Computed values

DFT-r2SCAN gives Rb2UO4 (I4/mmm, #139) a mean phonon frequency ⟨ω⟩ for Rb atoms of 86 cm-1, a mean phonon frequency ⟨ω⟩ for U atoms of 165 cm-1 and a mean phonon frequency ⟨ω⟩ for O atoms of 336 cm-1.
DFT-r2SCAN predicts that K2(OH)Br (P21/m, #11) has a mean phonon frequency ⟨ω⟩ for K atoms of 119 cm-1, a mean phonon frequency ⟨ω⟩ for O atoms of 281 cm-1, a mean phonon frequency ⟨ω⟩ for H atoms of 1562 cm-1 and a mean phonon frequency ⟨ω⟩ for Br atoms of 73 cm-1.